tetragonal Hf$_{4}$FePt (space group P4/mcc) was studied in PET-OMat-S (machine-learned potential), where its cell volume V equals 229.1 Å³, its number of atoms in the cell equals 12 and its volume per atom equals 19.09 Å³.
cubic ordered Mg$_{0.5}$Zn$_{0.5}$Y (space group Fm-3m) was studied in PBEsol, where its cell volume V (16 atoms) equals 382.3 Å³.
Within PET-OMat-S (machine-learned potential), rhombohedral Zn$_{2}$SeTe (space group R3m) is found to have a cell volume V (hexagonal axes) of 637.5 Å³ and a number of formula units Z of 6.
Within r2SCAN, PbSnSSe (space group Pmm2) is found to have a cell volume V (4 atoms) of 111.2 Å³.
hexagonal TiCu$_{3}$ (space group P6$_{3}$/mmc) was studied in r2SCAN, where its cell volume V equals 101.9 Å³, its number of atoms in the cell equals 8 and its volume per atom equals 12.74 Å³.
hexagonal ScAuGe (space group P6$_{3}$mc) was studied in r2SCAN, where its cell volume V equals 112.0 Å³, its number of formula units Z equals 2 and its volume per atom equals 18.66 Å³.
Within PBEsol, fcc Cu is found to have a cell volume V of 45.35 Å³ and a number of atoms in the cell of 4.
Within SevenNet-l3i5 (machine-learned potential), tetragonal MnCoPd$_{3}$Cu$_{3}$ (space group P-4m2) is found to have a cell volume V (8 atoms) of 107.8 Å³.
Within PBEsol, Mo2Ir3Zn (space group P4/mmm) is found to have a cell volume V (Z = 1) of 85.45 Å³.
ReMnGe2 (space group P21/m) was studied in r2SCAN, where its cell volume V equals 125.4 Å³ and its number of formula units Z equals 2.
ScMn$_{2}$ Laves phase was studied in r²SCAN+D4, where its cell volume V (12 atoms) equals 198.1 Å³ and its volume per atom equals 16.51 Å³.
orthorhombic MoCu$_{3}$S$_{4}$ (space group Ima2) was studied in SevenNet-0 (machine-learned potential) (remark: doubtful: it relaxed to a cell whose proportions differ from the given one's by over 8%), where its cell volume V (32 atoms) equals 620.1 Å³.
Within r2SCAN, UPt2Si (space group Pnma) is found to have a cell volume V (16 atoms) of 288.5 Å³ and a volume per atom of 18.03 Å³.
Within PBEsol, orthorhombic Li$_{3}$CoO$_{4}$ (space group Cmmm) (remark: not the ground state) is found to have a cell volume V (16 atoms) of 126.7 Å³.
Within r2SCAN, trigonal LaInGe (space group P3m1) is found to have a cell volume V (Z = 1) of 81.81 Å³.
tetragonal In$_{2}$GaP$_{3}$ (space group I-4m2) was studied in PET-OMAD-S (machine-learned potential), where its cell volume V equals 282.8 Å³ and its number of atoms in the cell equals 12.
Within r2SCAN, Ti2SeS (space group P-6m2) is found to have a cell volume V of 63.84 Å³, a number of formula units Z of 1 and a volume per atom of 15.96 Å³.
BaY2O2 (space group I4/mmm) was studied in HISS, where its cell volume V (10 atoms) equals 290.9 Å³.
WAlB (space group Cmcm) was studied in r2SCAN, where its cell volume V equals 138.2 Å³ and its number of atoms in the cell equals 12.
Within WC, tetragonal YRu$_{2}$Ge$_{2}$ (space group I4/mmm) is found to have a cell volume V (Z = 2) of 175.8 Å³ and a volume per atom of 17.58 Å³.
Within PBEsol, trigonal In$_{2}$GaPSb$_{2}$ (space group P3m1) is found to have a cell volume V (6 atoms) of 176.6 Å³.
Within r2SCAN, IrSn2 (space group P42/mnm) is found to have a cell volume V (6 atoms) of 148.6 Å³.
rhombohedral NaNbO$_{3}$ (space group R3m) was studied in MACE-MPA-0 (machine-learned potential), where its cell volume V (hexagonal axes, Z = 3) equals 196.8 Å³.
Within r2SCAN, orthorhombic InGaBAs$_{3}$ (space group Imm2) is found to have a cell volume V (12 atoms) of 254.6 Å³.
Within PBE, hcp Pd (space group P63/mmc) is found to have a cell volume V of 30.76 Å³ and a number of atoms in the cell of 2.
monoclinic Ca$_{3}$Ta$_{2}$O$_{8}$ (space group C2/m) was studied in r²SCAN+D3(BJ)-ATM, where its cell volume V equals 374.9 Å³ and its number of formula units Z equals 2.
Within r2SCAN, trigonal Hf$_{2}$Ti$_{3}$NbN$_{6}$ (space group P-3m1) is found to have a cell volume V (Z = 1) of 125.3 Å³ and a volume per atom of 10.44 Å³.
Within r2SCAN, LiCrTaO4 (space group Imma) is found to have a cell volume V of 329.6 Å³ and a number of atoms in the cell of 28.
Within SevenNet-l3i5 (machine-learned potential), cubic HfOs$_{4}$Pt (space group F-43m) is found to have a cell volume V of 393.5 Å³, a number of atoms in the cell of 24 and a volume per atom of 16.40 Å³.
Within r2SCAN, TlHfS2F (space group P21/m) is found to have a cell volume V (10 atoms) of 237.3 Å³.
Within HSE06, monoclinic Zn$_{2}$InPN$_{4}$ (space group Pc) is found to have a cell volume V of 185.3 Å³ and a number of atoms in the cell of 16.
Within PET-OMat-S (machine-learned potential), tetragonal Cu$_{4}$As (space group I4/m) is found to have a cell volume V of 128.6 Å³ and a number of formula units Z of 2.